DFT results

crystal; symmetry; theory; result
CsReCl5; P4/mmm; r2SCAN+rVV10; "volume of the conventional unit cell 231.6 Å³; number of atoms in the cell 7"
CdSb2Te4; R-3m; r2SCAN+rVV10; "volume of the conventional unit cell (hexagonal axes) 660.0 Å³; number of atoms in the cell 21"
RaBaI3; Cmc21; r2SCAN+rVV10; conventional cell volume (Z = 8) 1858 Å³
uranium tetraaluminide; Imma; r²SCAN; unit cell volume (20 atoms) 380.2 Å³
NiReF6; Fm-3m; r2SCAN+U; "unit-cell volume (Z = 4) 490.9 Å³; volume per atom 15.34 Å³"
LaAl6; Pm-3m; MACE-MPA-0 (machine-learned potential); unit-cell volume (Z = 1) 219.7 Å³
K2PdS; P63/mmc; r²SCAN; "unit-cell volume 673.4 Å³; number of atoms in the cell 24"
Sc2Ge2Te5; P-3m1; rev-vdW-DF2; cell volume V (9 atoms) 256.8 Å³
calcium digermanide; P63mc; PET-MAD-S 1.6 (machine-learned potential); unit cell volume (6 atoms) 141.1 Å³
cadmium metastannate; R-3c; GGA-PBEsol; volume of the conventional unit cell (hexagonal axes, 30 atoms) 368.0 Å³
CsTiI3; Pm-3m; SevenNet-l3i5 (machine-learned potential); "volume of the conventional unit cell (5 atoms) 198.8 Å³; volume per atom 39.76 Å³"
AgTlI2; I4/mcm; PET-MAD-S 1.6 (machine-learned potential); unit cell volume (Z = 4) 549.9 Å³
La2Mg3N4; P21/c; r²SCAN; "unit-cell volume 560.9 Å³; number of atoms in the cell 36; volume per atom 15.58 Å³"
BaPb2; P-3m1; r²SCAN; "unit cell volume 114.1 Å³; number of atoms in the cell 3"
manganese aluminum; Pm-3m; SevenNet-0 (machine-learned potential); "volume of the unit cell 25.53 Å³; number of formula units Z 1"
NaBe4TaO7; P63mc; r²SCAN; "volume of the unit cell 228.3 Å³; number of formula units Z 2"